Simulation summary

crystal; space group; method; result
chalcopyrite ZnSnN₂; -; HSE06; "calculated minimum direct energy gap 1.18 eV; calculated energy gap including spin-orbit interaction 1.18 eV; calculated minimum direct band gap with spin-orbit coupling 1.18 eV"
Ba2PdIn4Ga3; P-4m2; r2SCAN; E_form -0.5 eV atom⁻¹